Simulation summary

crystal	symmetry	theory	result
C6H6B2F2O4	P-1, triclinic	r2SCAN+D4	conventional cell volume 181.1 Å³; number of atoms in the cell 20; volume per atom 9.057 Å³
LiS	P63/mmc	GGA-PBEsol	conventional cell volume 126.6 Å³; number of atoms in the cell 8; volume per atom 15.83 Å³
bct In	-	DFT-LDA	conventional cell volume (2 atoms) 49.28 Å³
ordered Mg0.25Cd0.25Zn0.5S	I-42m, tetragonal	rMS-RPBEl	conventional cell volume (16 atoms) 357.5 Å³; volume per atom 22.34 Å³
lithium cobalt selenide (LiCo2Se2)	P-3m1, trigonal	r²SCAN	conventional cell volume (Z = 1) 88.10 Å³
ordered AgAl0.5Ga0.5Se2	I-4, tetragonal	MS2	conventional cell volume 393.2 Å³; number of atoms in the cell 16
gallium aluminum antimonide (GaAlSb2)	P-4m2, tetragonal	DFT-LDA	conventional cell volume 113.3 Å³; number of formula units Z 1; volume per atom 28.33 Å³
intermetallic MgZnAg2	Fm-3m, cubic	OFR2	conventional cell volume 259.0 Å³; number of formula units Z 4
Bi6Cu3S10I	Pnma, orthorhombic	GGA-PBEsol	conventional cell volume 1852 Å³; number of atoms in the cell 80
LiAu2Si	Fm-3m	GGA-PBEsol	conventional cell volume 236.9 Å³; number of atoms in the cell 16
Ti2CP	P63/mmc	r²SCAN	conventional cell volume 100.9 Å³; number of formula units Z 2
lithium gadolinium telluride (LiGdTe2)	R-3m, rhombohedral	r²SCAN	conventional cell volume (hexagonal axes, Z = 3) 354.0 Å³
intermetallic GdLaNi7	R-3m, rhombohedral	PBE+U	conventional cell volume (hexagonal axes, Z = 6) 791.1 Å³
Pd23Pt6Sb	I4/mmm	r²SCAN	conventional cell volume (60 atoms) 946.2 Å³
Ag2ZnSiTe4	I-42m	r²SCAN	conventional cell volume (16 atoms) 478.9 Å³
cesium sodium magnesium oxide (CsNaMgO2)	C2/c, monoclinic	r²SCAN	conventional cell volume 334.6 Å³; number of formula units Z 4; volume per atom 16.73 Å³
WIr	P4/nmm	DFT-LDA	conventional cell volume (Z = 4) 117.7 Å³
LaRhSiN	P4/nmm, tetragonal	SevenNet-l3i5 (machine-learned potential)	conventional cell volume 135.0 Å³; number of formula units Z 2; volume per atom 16.87 Å³
lead cadmium fluoride (PbCdF4)	I41/amd, tetragonal	r²SCAN	conventional cell volume 360.2 Å³; number of formula units Z 4
ZnAl2O4 spinel	-	HSE	conventional cell volume (56 atoms) 527.5 Å³
iron chromium oxide (Fe3Cr5O12)	R3, rhombohedral	r²SCAN	conventional cell volume (hexagonal axes) 586.2 Å³; number of atoms in the cell 60
rubidium potassium zinc telluride (RbKZnTe)	F-43m, cubic	r²SCAN	conventional cell volume (Z = 4) 596.3 Å³; volume per atom 37.27 Å³
calcium lead hafnium oxide (CaPbHf2O6)	P4mm, tetragonal	MACE-MPA-0 (machine-learned potential)	conventional cell volume 143.2 Å³; number of formula units Z 1
intermetallic VRu2Ga	Fm-3m, cubic	MS0	conventional cell volume 212.3 Å³; number of formula units Z 4
barium strontium calcium arsenide (BaSrCaAs2)	P21/m, monoclinic	r²SCAN	conventional cell volume (Z = 2) 347.5 Å³
barium palladium plutonium oxide (Ba2PdPuO6)	Fm-3m, cubic	r²SCAN	conventional cell volume 592.4 Å³; number of formula units Z 4
ordered In0.6Ga0.4As0.2Sb0.8	R3m, rhombohedral	PET-MAD-S 1.6 (machine-learned potential)	conventional cell volume (hexagonal axes) 936.5 Å³; number of atoms in the cell 30
MgHg2SSe2	Cmc21, orthorhombic	GGA-PBEsol	conventional cell volume (Z = 4) 641.1 Å³
Y12Cu5In	Immm	r²SCAN	conventional cell volume (Z = 2) 935.6 Å³
Sr3LaBi4Cu2O12	P1, triclinic	r2SCAN+U+rVV10	conventional cell volume 345.0 Å³; number of atoms in the cell 22
Ni6AuCu2Sn3	P-3m1	MACE-MPA-0 (machine-learned potential)	conventional cell volume 166.3 Å³; number of formula units Z 1
B2Al2N3As	Pmm2	GGA-PBEsol	conventional cell volume (Z = 1) 79.34 Å³; volume per atom 9.918 Å³